DFT results

compound  space group  method  result
CaBiS2F  P4/nmm  r²SCAN+rVV10  volume of the unit cell 212.2 Å³; number of formula units Z 2
Ba2PaHfO6  Fm-3m  DFT-PBE  volume of the unit cell (40 atoms) 660.0 Å³